Calculated properties

compound  symmetry  system  method  remark  result
Ga2SnI6  R3  -  SevenNet-0+D3(BJ) (machine-learned potential)  -  bulk modulus 14 GPa
TcRb<sub>2</sub>OCl<sub>5</sub>  I4mm, no. 107  -  HSE  -  calculated VBM–CBM gap 2.20 eV
zinc-blende AlAs  F-43m  Te on As's site next to interstitial H  HSE  -  total magnetisation (charge state 0) 0 μ_B
CuY<sub>2</sub>Ge<sub>4</sub>O<sub>12</sub>  P-1, no. 2  -  r²SCAN  -  Y-projected ⟨ω<sub>ph</sub>⟩ 191 cm^-1; Cu-projected ⟨ω<sub>ph</sub>⟩ 203 cm^-1; Ge-projected ⟨ω<sub>ph</sub>⟩ 300 cm^-1; O-projected ⟨ω<sub>ph</sub>⟩ 466 cm^-1
EuTiF6  Fm-3m  -  r²SCAN  -  occupation n_2p per F atom 5.5; barycentre of the filled part of the F 2p band referenced to the valence band edge E<sub>v</sub> -6.55 eV
Ca20PbHgSn6As6Se18  P31m  -  r2SCAN+rVV10  -  volume per atom 26.7 Å3/atom
CoTiV4O12  C2  -  r2SCAN+U  -  B/G 1.62; P-wave velocity V<sub>P</sub> 5.46 km/s; speed of sound (transverse waves) 3.18 km/s; average elastic wave velocity v<sub>m</sub> 3.52 km/s; θ<sub>D</sub> 441 K; κ<sub>min</sub> 1.2 W/(m·K)
ordered Mg<sub>0.5</sub>Cd<sub>0.5</sub>Te  Cm, no. 8  native Cd interstitial (Cd<sub>i</sub>)  r2SCAN+rVV10 with HSE06 band edges  further charges may be stable  unpaired electron count at charge +2 0.00; unpaired electron count at charge +1 1; unpaired electron count at charge 0 0.00